{"compound": "Ba2Se3", "space_group": "No. 2", "method": "LDA", "V/N [Å³/atom]": 32}
{"compound": "Sc4Hf2AlInC2", "space_group": "I4/mmm", "method": "PET-OMat-S (machine-learned potential)", "bulk modulus K [GPa]": 113}
{"compound": "Cd2Hg4STe5", "space_group": "P3m1", "system": "+1% uniaxial strain along [1-100]", "method": "SOGGA", "remark": "without LO-TO splitting", "ω_max(Γ) [cm^-1]": 264}
{"compound": "cubic rubidium bromide (100) covered by hexagonal strontium (10-10)", "method": "r2SCAN+rVV10", "remark": "this method failed a lab check: work of separation", "W_sep [J m-2]": 0.24}
{"compound": "Ag3TeSe3Cl", "space_group": "No. 160", "method": "r2SCAN+rVV10", "average Ag Bader charge [e]": 0.38, "average Te Bader charge [e]": 0.78, "average Se Bader charge [e]": -0.42, "average Cl Bader charge [e]": -0.65}
{"compound": "Ga2Te5", "space_group": "Cc", "system": "electrons", "method": "r2SCAN + SOC", "remark": "The undoped crystal's own electrons and holes change the coefficient by 10 μV/K or more up to 10¹⁹ per cm³ at 900 K, and the second set's often at heavier doping and lower temperature too. Those values hang on the gap, and on giving electrons and holes the same relaxation time. r2SCAN usually makes a gap too narrow. HSE06 gives these bands a gap of 1.11 eV", "thermoelectric power at 900 K and a carrier density of 1e+18 cm⁻³ [μV/K]": -330, "thermoelectric power at 900 K and a carrier density of 1e+19 cm⁻³ [μV/K]": -444, "thermoelectric power at 900 K and a carrier density of 1e+20 cm⁻³ [μV/K]": -256, "thermoelectric power at 900 K and a carrier density of 1e+21 cm⁻³ [μV/K]": -73}
{"compound": "Mo3Si4C7", "space_group": "No. 160", "method": "PBEsol", "density of states within about 0.4 eV of the Fermi energy [states/eV per atom]": 0.365}
{"compound": "SrPdO3", "space_group": "No. 20", "system": "(110)-oriented surface, top layer Sr, then O, from the bulk band edges", "method": "HSE06", "surface ionisation energy [eV]": 6.0}
{"compound": "CsIn2NpI6", "space_group": "No. 146", "method": "r2SCAN+U", "Np magnetic moment [Bohr magnetons]": 3.87}
{"compound": "ordered Ba0.5Ca0.5Se", "space_group": "No. 194", "method": "HSE06", "frequency of the lowest Γ-point optical mode (negative values denote imaginary frequencies) [cm^-1]": 51.85}
{"compound": "LaCoSi3", "space_group": "Cmmm", "method": "r2SCAN", "formation energy [eV/atom]": -0.5}
{"compound": "Sr3Ca3As4N2", "space_group": "P-62m", "method": "PET-OMAD-S+D3(BJ) (machine-learned potential)", "remark": "without LO-TO splitting", "ω_max(Γ) [cm^-1]": 383}
{"compound": "TlCdBrCl2", "space_group": "Cmcm", "method": "r2SCAN+rVV10", "average Tl Bader charge [e]": 0.75, "average Cd Bader charge [e]": 1.14, "average Br Bader charge [e]": -0.61, "average Cl Bader charge [e]": -0.64}
{"compound": "In2Al5As6Sb", "space_group": "No. 160", "method": "r2SCAN", "formation energy [eV/atom]": -0.5}
{"compound": "AgAlGeSe4", "space_group": "No. 82", "method": "r2SCAN+rVV10 and r2SCAN", "conduction-band Fröhlich electron–phonon coupling constant": 0.583, "e⁻ polaron binding energy [meV]": 17, "electron polaron mass [m_e]": 0.63, "hole Fröhlich coupling constant": 0.906, "h⁺ polaron binding energy [meV]": 27, "polaron mass for holes [m_e]": 1.5}
{"compound": "Ia-3 In2O3(100) on P-421m BaSe3(001)", "method": "r2SCAN+rVV10 with HSE06 band edges", "valence band discontinuity ΔE_v (positive if higher in In2O3) [eV]": -1.51, "conduction band discontinuity ΔE_c (positive if higher in In2O3) [eV]": -0.763}